Computed values

When CaRhSbO6 in P-31c is calculated with r2SCAN, the magnetic moment is 2.00 μB/formula unit. We ran PBE on CsMnTe2 in I-42d and found that its magnetic moment is 0.00 μB/formula unit. We ran r2SCAN on CaIrO₄ in P2₁ and found that its magnetic moment is 0.00 μB/formula unit. We ran r2SCAN+rVV10 on CdNb₂O₆ (cadmium metaniobate) in C2/m and found that its magnetic moment is 0.00 μB/formula unit. When SrEuHg4Sn4 in P4mm is calculated with r2SCAN (remark: another spin order may be lower), the magnetic moment is 7.03 μB/formula unit. We ran HSEsol on Co₂Si (dicobalt silicide) in Fm3̄m (remark: doubtful; other calculations of this phase find no net moment) and found that its magnetic moment is 1.26 μB/formula unit. When SrCoPdO₆ in P312 is calculated with r2SCAN (remark: another spin order may be lower), the magnetic moment is 3.00 μB/formula unit. We ran r2SCAN on Lu₁₄Si₁₄O₄₇ in Cm and found that its magnetic moment is 0.00 μB/formula unit. When C8H5NiS5 in P21 is calculated with r2SCAN+rVV10 (remark: other calculations of this phase find no net moment), the magnetic moment is 1.00 μB/formula unit. We ran HSE06 on Bi2O3 in Iba2 and found that its magnetic moment is 0.00 μB/formula unit. We ran r2SCAN+rVV10 on Ba3CuAu in C2/m and found that its magnetic moment is 0.21 μB/formula unit. We ran r2SCAN+rVV10 on CuAu-ordered InAlAs2 in P-4m2 and found that its magnetic moment is 0.00 μB/formula unit. We ran r2SCAN on Bi₂CuO₃(SO₄) in C2/c and found that its magnetic moment is 0.00 μB/formula unit. We ran PBEsol on MnFe₄Pt₃Pd₄ in Pmmm (remark: not the ground state; doubtful: it relaxed to a cell whose proportions differ from the given one's by over 8%) and found that its magnetic moment is 17.92 μB/formula unit. When Ti₃In₂N in P4₁32 is calculated with r2SCAN, the magnetic moment is 0.00 μB/formula unit. We ran revTPSS on MoMnAs in P4/nmm (remark: not the ground state) and found that its magnetic moment is 3.37 μB/formula unit.